DFT results

When the (001) surface of WCrB (Pnma) (10.6 Å film) is calculated with r2SCAN+rVV10, the density of states within about 0.2 eV of the Fermi energy is 0.613 states/eV per atom.
We ran r2SCAN+rVV10 on YbTe2 (P4/nmm, no. 129) and found that its fractional change in magnetic moment per fractional change in volume is 0.17 and its bulk modulus of elasticity is 47.1 GPa.
We ran r²SCAN on a TaPt3/InGaAs2(001) Schottky junction and found that its interfacial energy per unit area (γ_int) is 1.07 J/m^2.
We ran HSE06 on AcCm3N4 (Amm2, no. 38) and found that its calculated spin-resolved band gap (one channel) is 1.84 eV.
We ran r²SCAN on InGa2AlAs4 (C2, no. 5) and found that its reciprocal of the direction-averaged inverse hole effective mass is 0.151 m_e and its formation energy referenced to the I-42m phases of In3AlAs4 and Ga3AlAs4 is 8.100 meV/atom.
We ran r²SCAN on TlCu3S3 (Pm-3n) and found that its V/N is 19.1 Å³ per atom.
We ran PBEsol on the (001) facet of Hf3Re (Immm, no. 71) and found that its E_vac − EF is 2.90 eV.
When Pd9CuGa2 (P4/mmm, no. 123) is calculated with r²SCAN, the resistivity–mean free path product along the worst axis is 11.5 ×10⁻¹⁶ Ω m².
We ran HSE06 + SOC on electrons in 2H-CuGaO2 (P63/mmc) and found that its thermopower S with 1e+18 carriers/cm³ at 900 K is -542 μV K⁻¹, its thermopower S with 1e+19 carriers/cm³ at 900 K is -345 μV K⁻¹ and its thermopower S with 1e+20 carriers/cm³ at 900 K is -165 μV K⁻¹.
When the interface between Pd(111) and antifluorite-structured Na2O(111) is calculated with r2SCAN+rVV10 (remark: this method failed a lab check: a work of adhesion's change between two substrates), the ideal work of separation is 0.760 J/m^2, the Wad (capped at 2γ_metal) is 0.756 J/m^2 and the wetting angle is 127 degrees.
When Cs5Te3 (I4/m, no. 87) is calculated with HSEsol, the calculated electronic band gap is 1.23 eV.
We ran HSE06 on the Nb_Zr–V_Zr center in monoclinic ZrO2 (remark: the host may rearrange around Nb_Zr–v_Zr(0)) and found that its metastable (0/1-) acceptor level above the valence band is 2.14 eV and its metastable (0/1-) acceptor level below the conduction band is 3.06 eV.
When Ba2Cu2FeO6 (R-3m, no. 166) is calculated with HSE06, the calculated spin-resolved band gap (one channel) is 3.80 eV.
We ran PBEsol on AgCd2GaO4 (I-42m, no. 121) (remark: without LO-TO splitting) and found that its highest phonon wavenumber at q = 0 (without LO–TO splitting) is 621 cm^-1.
When C12H8F3N3O (P-1, no. 2) is calculated with HSE06, the calculated smallest direct gap is 3.74 eV and the calculated band-gap energy (incl. SOC) is 3.71 eV.
When Y2Ni2O7 (Fd-3m) (at 300 K) is calculated with r2SCAN+U, the 50% thermal conductivity accumulation frequency is 70 cm^-1 and the 90% thermal conductivity accumulation frequency is 254 cm^-1.